Computed values

r2SCAN+U run on LiBaMnO3 (Cmcm), at 300 K finished: median free path (heat carriers) = 5.6 nm, median speed (heat carriers) = 3.0 km/s, median lifetime (heat carriers) = 2.5 ps
r2SCAN+D3(BJ)-ATM run on Rb2P3N3 (Fmmm) finished: formation energy = 0.03 eV per atom
r²SCAN run on trigonal AlNbTiC (P3̄m1) finished: resistivity from phonons at 300 K (in the basal plane) = 14.26 μΩ cm, resistivity from phonons at 300 K (along c) = 116.0 μΩ cm, electron-phonon coupling constant λ = 0.198, electrons' mean free path at 300 K = 12.05 nm; vs measured: AlNbTiC (P63/mmc): resistivity = 78 μΩ cm (300 K)
HSE06 run on SrCaAu2Sb2 (Cm) finished: calculated band gap = 0.00 eV